| Formula | Space group | Method | VB spin splitting [meV] | k-linear spin-splitting coefficient of the valence band [eV Å] | Spin-orbit-induced spin splitting in the conduction band [meV] | Coefficient α of the linear-in-k spin splitting in the conduction band [eV Å] |
|---|---|---|---|---|---|---|
| Li2TlInF6 | R-3, No. 148 | r²SCAN with spin–orbit coupling | 0.00 | 0.00 | 0.00 | 0.00 |